crystal; space group; system; experimental value; theory; remark; result
Ti8C3As2N3; P-3m1; -; -; r2SCAN meta-GGA; -; "interband contribution to ε2 at 3 eV 11; interband contribution to ε2 at 5 eV 9.7"
K2SnHfSe4; P2/m; -; -; r2SCAN meta-GGA; -; calculated band-gap energy 0.23 eV
CaMn2ZrO6; R3; -; -; HSE06 hybrid DFT; -; calculated band-gap energy 1.43 eV
C13H14N2O4; P21; -; -; r2SCAN+rVV10; -; "rate of change of the band gap with pressure -83.6 meV/GPa; calculated derivative of the band gap with respect to ln V 1.24 eV; calculated hydrostatic deformation potential of the lowest direct gap (dE/d ln V) 1.43 eV; incompressibility K 14.9 GPa"
orthorhombic tungsten(IV) telluride; -; -; -; PBE+U; -; atomic volume 33.8 Å³/atom
Cu2WO4; P-1; point defect Gd_Cu, 2i site at (0.22, 0.7, 0.4); -; r2SCAN with HSE06 band edges; further charges may be stable; "ZPL position for hole capture by a center of charge +1 1.37 eV; lattice relaxation energy for hole capture by the +1 charge state 0.32 eV; mean phonon energy Eph for capture of a hole by the +1 charge state 70 meV; lower bound to the Huang-Rhys S factor for hole capture at a centre in charge state +1 4.7; classical hole capture barrier from the configuration coordinate diagram (initial charge +1) 0.84 eV; peak photon energy emitted if hole capture by the +1 charge state is radiative 1.05 eV"
Sr2YbOsO6; P2_1/c; -; -; r2SCAN meta-GGA; -; "energy above the convex hull 0.0 meV atom⁻¹; E_coh 5.74 eV per atom; ρ_calc 7.79 g/cm³; SOC-corrected formation energy -2.679 eV per atom"
low-temperature phase manganese bismuthide; P6_3/mmc; -; saturation moment per atom 1.9 μB (low-temperature phase (LTP), low temperature, approximate, magnetometer); r2SCAN meta-GGA; -; total magnetic moment per atom 1.98 μ_B/atom
ordered Mg0.5Cd0.25Zn0.25Te; P-42m; -; -; r2SCAN meta-GGA; -; heat of formation -0.80 eV per atom
Ba2CdTe2F2; P-4m2; -; -; r2SCAN+rVV10; -; "electron effective mass for density of states calculations 0.33 m_e; conduction band effective density of states Nc at 300 K 4.8e+18 cm⁻³; splitting between the lowest and second-lowest conduction bands 0.57 eV; hole effective mass 0.98 m_e; mh* (DOS) 3.7 m_e; valence-band effective DOS at 300 K 1.8e+20 cm⁻³"
CuSe6Cl2; P-1; -; -; r2SCAN+rVV10; -; effective mass of electrons 4.30 m_e
chalcopyrite silver selenogallate; I-42d; point defect Ag_i; -; HSE06 hybrid DFT; -; "(0/+) thermodynamic transition level above the valence band edge 1.42 eV; (0/+) thermodynamic transition level below the conduction band edge 0.01 eV"
Zr3Ru4In; R-3m; -; -; r2SCAN meta-GGA; -; "principal EFG component Vzz at the In site 1.20 ×10²¹ V/m²; In-site field-gradient asymmetry parameter 0.00; In NQCC (absolute value) 22.3 MHz; position of the highest-frequency peak in the indium NQR spectrum 3.72 MHz"
RhPdZnGa; P4mm; neutral Rh-on-Pd antisite, 32-atom cell; -; HSE06 hybrid DFT; -; DOS within ~0.4 eV of EF 0.217 states/eV per atom
ordered InAs0.875Sb0.125; P-4m2; -; -; PET-OMAD-S (machine-learned potential); -; "c44 33.23 GPa; Poisson's ratio (Voigt–Reuss–Hill average) 0.292; theoretical Vickers hardness (Hv, empirical model) 3.700 GPa; vL (polycrystal) 3.859 km s⁻¹; transverse elastic wave velocity in the polycrystal 2.092 km s⁻¹; Debye temperature from elastic wave velocities 226.2 K"
BaAgP3O9; P212121; C on O's site, site 4a at 0.08 0.4 0.77, in the growth that favours it most; -; r2SCAN with HSE06 band edges; further charges may be stable; "formation energy in the 0 charge state with the Fermi level at the valence band maximum 5.33 eV; formation energy in the -2 charge state with the Fermi level at the valence band maximum 10.43 eV"